Calculated properties

crystal	space group	method	result
PbHgS2	R-3m	DFT-LDA	volume of the unit cell (hexagonal axes, Z = 3) 266.0 Å³
YFe4Co	P-6m2	r2SCAN meta-GGA	unit-cell volume 88.08 Å³; number of atoms in the cell 6
HfAuSi2	P4/nmm	HSE06 hybrid DFT	unit-cell volume 133.9 Å³; number of atoms in the cell 8; volume per atom 16.73 Å³
rhombohedral Cd3HgTe4	R3m	Stillinger-Weber (force field)	unit-cell volume (hexagonal axes) 813.9 Å³; number of formula units Z 3